Simulation summary

We ran r2SCAN+DMFT at 600 K with a fixed double counting, paramagnetic, with an assumed rate for phonons on trigonal Fe7Co2 (P-3m1) and found that its paramagnet's Seebeck coefficient at 600 K by DMFT is 0.0 μV/K.